Calculated properties

compound	symmetry	method	result
TaF5 (tantalum(V) fluoride)	#62	r2SCAN+rVV10	stiffness matrix element C44 14.1 GPa; stiffness matrix element C55 0.7 GPa; stiffness matrix element C66 9.6 GPa
Ba7Nb3O15	#1	r2SCAN	stiffness matrix element C44 25.4 GPa; stiffness matrix element C55 26.0 GPa; stiffness matrix element C66 18.1 GPa; stiffness matrix element C14 2.4 GPa; stiffness matrix element C15 -7.3 GPa; stiffness matrix element C16 -0.2 GPa
CeMnO4Rb2	#10	r2SCAN+U	stiffness matrix element C44 32.3 GPa; stiffness matrix element C55 30.2 GPa; stiffness matrix element C66 29.9 GPa; stiffness matrix element C15 -5.8 GPa; stiffness matrix element C25 -2.8 GPa; stiffness matrix element C35 -3.2 GPa
BF4H5O2	#14	r2SCAN+rVV10	stiffness matrix element C46 0.4 GPa
CGa2NNb4	#164	r2SCAN	stiffness matrix element C11 293 GPa; stiffness matrix element C12 119 GPa; stiffness matrix element C13 165 GPa; stiffness matrix element C33 306 GPa; stiffness matrix element C44 134 GPa; stiffness matrix element C14 10.1 GPa
Al2Ga7Y3	#65	r2SCAN	stiffness matrix element C44 44.8 GPa; stiffness matrix element C55 55.0 GPa; stiffness matrix element C66 46.3 GPa
NiRh6Zn	#12	r2SCAN	stiffness matrix element C11 401 GPa; stiffness matrix element C12 190 GPa; stiffness matrix element C13 146 GPa; stiffness matrix element C22 354 GPa; stiffness matrix element C23 195 GPa; stiffness matrix element C33 395 GPa
Cu2GdSi2	#139	r2SCAN	stiffness matrix element C11 224 GPa; stiffness matrix element C12 53.0 GPa; stiffness matrix element C13 84.4 GPa; stiffness matrix element C33 216 GPa; stiffness matrix element C44 96.3 GPa; stiffness matrix element C66 68.2 GPa
Al7La3Pt4	#12	r2SCAN	stiffness matrix element C46 -0.2 GPa
Ca2MoO5	#5	r2SCAN	stiffness matrix element C46 -1.6 GPa
AgGeLa3S7	#173	r2SCAN	stiffness matrix element C11 107 GPa; stiffness matrix element C12 36.9 GPa; stiffness matrix element C13 47.1 GPa; stiffness matrix element C33 109 GPa; stiffness matrix element C44 33.8 GPa
Rb3PdH5	P4/mbm	r2SCAN	stiffness matrix element C11 24.9 GPa; stiffness matrix element C12 10.4 GPa; stiffness matrix element C13 10.6 GPa; stiffness matrix element C33 34.1 GPa; stiffness matrix element C44 6.2 GPa; stiffness matrix element C66 12.7 GPa
Cu3MnS2Te2	#35	r2SCAN	stiffness matrix element C44 16.2 GPa; stiffness matrix element C55 16.8 GPa; stiffness matrix element C66 18.8 GPa
O8Ta2Zn3	#15	r2SCAN	stiffness matrix element C11 240 GPa; stiffness matrix element C12 120 GPa; stiffness matrix element C13 109 GPa; stiffness matrix element C22 169 GPa; stiffness matrix element C23 106 GPa; stiffness matrix element C33 155 GPa
C15H12N4OS	#2	r2SCAN+rVV10	stiffness matrix element C44 13.6 GPa; stiffness matrix element C55 2.8 GPa; stiffness matrix element C66 3.0 GPa; stiffness matrix element C14 0.7 GPa; stiffness matrix element C15 -0.5 GPa; stiffness matrix element C16 -2.3 GPa
scheelite-type NaIO4	I41/a	r2SCAN	stiffness matrix element C11 62.2 GPa; stiffness matrix element C12 20.4 GPa; stiffness matrix element C13 21.5 GPa; stiffness matrix element C33 54.8 GPa; stiffness matrix element C44 16.7 GPa; stiffness matrix element C66 20.4 GPa
As6Y5Zr	#12	r2SCAN	stiffness matrix element C11 166 GPa; stiffness matrix element C12 42.8 GPa; stiffness matrix element C13 56.5 GPa; stiffness matrix element C22 167 GPa; stiffness matrix element C23 57.2 GPa; stiffness matrix element C33 152 GPa
ordered Mg0.5Zn0.5S	#8	r2SCAN	stiffness matrix element C46 -1.1 GPa
PdTiZn	#107	r2SCAN	stiffness matrix element C11 164 GPa; stiffness matrix element C12 157 GPa; stiffness matrix element C13 117 GPa; stiffness matrix element C33 224 GPa; stiffness matrix element C44 75.4 GPa; stiffness matrix element C66 120 GPa
C26H32F2S2	#2	r2SCAN+rVV10	stiffness matrix element C44 4.2 GPa; stiffness matrix element C55 7.5 GPa; stiffness matrix element C66 3.3 GPa; stiffness matrix element C14 -0.3 GPa; stiffness matrix element C15 -0.2 GPa; stiffness matrix element C16 0.3 GPa
Ca4RhAg	C2/c	r2SCAN	stiffness matrix element C44 12.0 GPa; stiffness matrix element C55 12.9 GPa; stiffness matrix element C66 4.9 GPa; stiffness matrix element C15 6.1 GPa; stiffness matrix element C25 3.3 GPa; stiffness matrix element C35 -4.1 GPa
C14H20N2NaO2P	#9	r2SCAN+rVV10	stiffness matrix element C11 19.0 GPa; stiffness matrix element C12 7.7 GPa; stiffness matrix element C13 7.9 GPa; stiffness matrix element C22 14.7 GPa; stiffness matrix element C23 8.1 GPa; stiffness matrix element C33 14.3 GPa
In6Ti5	#71	r2SCAN	stiffness matrix element C11 140 GPa; stiffness matrix element C12 62.7 GPa; stiffness matrix element C13 52.3 GPa; stiffness matrix element C22 110 GPa; stiffness matrix element C23 74.6 GPa; stiffness matrix element C33 132 GPa
B2Cr2Mn	#127	r2SCAN	stiffness matrix element C11 490 GPa; stiffness matrix element C12 75.5 GPa; stiffness matrix element C13 134 GPa; stiffness matrix element C33 473 GPa; stiffness matrix element C44 238 GPa; stiffness matrix element C66 210 GPa
Cu4Ge4Ta5	#87	r2SCAN	stiffness matrix element C16 2.3 GPa
As5FLa6	#12	r2SCAN+rVV10	stiffness matrix element C11 115 GPa; stiffness matrix element C12 35.8 GPa; stiffness matrix element C13 47.1 GPa; stiffness matrix element C22 115 GPa; stiffness matrix element C23 47.3 GPa; stiffness matrix element C33 104 GPa
Ca2Rh2Sn3Zn	#8	r2SCAN	stiffness matrix element C11 92.9 GPa; stiffness matrix element C12 42.8 GPa; stiffness matrix element C13 41.2 GPa; stiffness matrix element C22 141 GPa; stiffness matrix element C23 78.5 GPa; stiffness matrix element C33 101 GPa
Ba2Au2BiSb	P-6m2	r2SCAN+rVV10	stiffness matrix element C11 112 GPa; stiffness matrix element C12 49.1 GPa; stiffness matrix element C13 23.6 GPa; stiffness matrix element C33 60.5 GPa; stiffness matrix element C44 25.6 GPa
Co4HfRh	#216	r2SCAN	stiffness matrix element C11 308 GPa; stiffness matrix element C12 157 GPa; stiffness matrix element C44 78.9 GPa
CoNi2Pt6	Fmmm	r2SCAN	stiffness matrix element C44 118 GPa; stiffness matrix element C55 140 GPa; stiffness matrix element C66 117 GPa
Sc2Zr	#12	r2SCAN	stiffness matrix element C11 118 GPa; stiffness matrix element C12 38.8 GPa; stiffness matrix element C13 38.8 GPa; stiffness matrix element C22 126 GPa; stiffness matrix element C23 44.5 GPa; stiffness matrix element C33 117 GPa
CsRbSe3	#36	r2SCAN+rVV10	stiffness matrix element C11 29.2 GPa; stiffness matrix element C12 15.1 GPa; stiffness matrix element C13 10.0 GPa; stiffness matrix element C22 30.2 GPa; stiffness matrix element C23 11.0 GPa; stiffness matrix element C33 23.3 GPa